Calculations on tetragonal TiAgGa [P4/nmm, tetragonal] with PET-MAD-S 1.6 (machine-learned potential) yield a unit cell volume of 97.93 Å³, a number of formula units Z of 2 and a volume per atom of 16.32 Å³.
Calculations on tetragonal TaCuGa2 [P4/mmm, tetragonal] with MS1 yield a unit cell volume (Z = 1) of 57.60 Å³.